Li2PtAl2 (#164) by r2SCAN -> shear modulus G 27 GPa, Young's modulus of elasticity 67 GPa
Rh3In4 (#166) by r2SCAN -> shear modulus G 54.7 GPa, Young's modulus of elasticity 145 GPa, Poisson's ratio ν 0.33, D_calc 9.95 g/cc, bulk modulus of elasticity 138 GPa, A^U 0.11